First-principles data

Within HSE06 hybrid DFT, NdTbCu2O2Te2 [P4mm, tetragonal] (remark: 4f levels left out) is found to have a calculated energy gap of 2.12 eV.